PBEsol gives orthorhombic strontium iridium germanide Sr2IrGe [No. 38] a cell volume of 217.8 Å³, a number of atoms in the cell of 8 and a volume per atom of 27.23 Å³.